Calculated properties

## Rb2BaAs2O6 in C2/m
DFT (r2SCAN) results
cell volume (Z = 2): 435.6 Å³

## chalcopyrite MgSiP₂ in I4̄2d, tetragonal
hybrid DFT (HSE06) results
unit cell volume (16 atoms): 333.0 Å³
volume per atom: 20.81 Å³

## BiPO₄ in Cmcm, orthorhombic
DFT (r2SCAN) results
unit cell volume (Z = 4): 322.3 Å³

## half-Heusler HfIrSb
DFT-PBEsol results
volume of the unit cell (Z = 4): 247.2 Å³
volume per atom: 20.60 Å³

## CaAlAsO in P63mc
DFT (r2SCAN) results
conventional cell volume: 148.3 Å³
number of atoms in the cell: 8
volume per atom: 18.54 Å³

## Co₇Ge₃ in C2/m, monoclinic
DFT (r2SCAN) results
unit-cell volume: 230.4 Å³
number of atoms in the cell: 20

## MgSn₃Cd₂O₆ in P4mm, tetragonal
SevenNet-l3i5+D3(BJ) (machine-learned potential) results
unit cell volume: 188.1 Å³
number of formula units Z: 1

## V₃CN in Cmcm, orthorhombic
DFT (r2SCAN) results
cell volume: 189.2 Å³
number of formula units Z: 4

## rutile GeO₂
vdW-DF-C09 results
unit cell volume: 58.03 Å³
number of atoms in the cell: 6

## InAlN2 in P-4m2
DFT (LDA) results
unit-cell volume: 49.59 Å³
number of formula units Z: 1
volume per atom: 12.40 Å³

## Na in Im-3m
DFT (r2SCAN) results
volume of the unit cell (2 atoms): 77.10 Å³

## NbNi2Ag in P4/mmm
DFT (r2SCAN) results
volume of the conventional unit cell: 55.90 Å³
number of formula units Z: 1

## Co₂RhNiP₂ in P6̄2m, hexagonal
CHGNet 0.3.0 (machine-learned potential) results
cell volume V: 209.9 Å³
number of atoms in the cell: 18
volume per atom: 11.66 Å³

## ScAlInGaO₆ in R3, rhombohedral
DFT (LDA) results
cell volume (hexagonal axes): 307.9 Å³
number of atoms in the cell: 30

## InGa₂NAs₂ in Imm2, orthorhombic
hybrid DFT (HSE06) results
unit cell volume (12 atoms): 240.4 Å³

## WC-type NbN
DFT (r2SCAN) results
unit-cell volume: 22.18 Å³
number of atoms in the cell: 2

## Os in P6₃/mmc, hexagonal
PBE+rVV10L results
unit cell volume: 28.40 Å³
number of atoms in the cell: 2

## YAgZnAl₂ in I4mm, tetragonal
DFT (LDA) results
cell volume V: 182.0 Å³
number of atoms in the cell: 10

## Sn₇Ge in P4̄3m, cubic
PET-OMat-S (machine-learned potential) results
unit cell volume (8 atoms): 280.9 Å³

## SrTiO3 in R3m
SevenNet-l3i5 (machine-learned potential) results
conventional cell volume (hexagonal axes, Z = 3): 185.5 Å³

## Sc₅ZrZn₃ in P6₃/mcm, hexagonal
DFT (r2SCAN) results
unit cell volume (Z = 2): 366.1 Å³
volume per atom: 20.34 Å³

## IrRhAl2 in P3m1
DFT (r2SCAN) results
unit cell volume: 57.74 Å³
number of formula units Z: 1

## LaNi₂Si in R3̄m, rhombohedral
DFT (r2SCAN) results
unit cell volume (hexagonal axes, 12 atoms): 207.9 Å³

## TiVCN in R3m, rhombohedral
DFT (r2SCAN) results
unit-cell volume (hexagonal axes, 12 atoms): 111.5 Å³

## AgBiP₂S₆ in P1̄, triclinic
vdW-DF-cx results
volume of the conventional unit cell: 429.0 Å³
number of atoms in the cell: 20
volume per atom: 21.45 Å³

## Ni₃SnP₆ in C2/c, monoclinic
DFT (r2SCAN) results
unit cell volume: 674.0 Å³
number of atoms in the cell: 40
volume per atom: 16.85 Å³

## WCrB in P6̄2m, hexagonal
DFT-PBE results
unit-cell volume (Z = 3): 97.38 Å³

## Cd(OH)Cl in P3̄m1, trigonal
HSE06+D3 results
unit cell volume: 120.0 Å³
number of formula units Z: 2

## Mg4Se3Te in Cm
DFT-PBEsol results
volume of the unit cell: 445.1 Å³
number of atoms in the cell: 16
volume per atom: 27.82 Å³

## TiZrSSe₃ in P1, triclinic
rVV10 results
cell volume V (6 atoms): 141.8 Å³

## La3Sb2Te in P-3m1
PET-OMat-S (machine-learned potential) results
volume of the unit cell (Z = 1): 208.8 Å³
volume per atom: 34.81 Å³

## SrNi₂Ag₃ in P6/mmm, hexagonal
MACE-MPA-0 (machine-learned potential) results
unit-cell volume (6 atoms): 116.5 Å³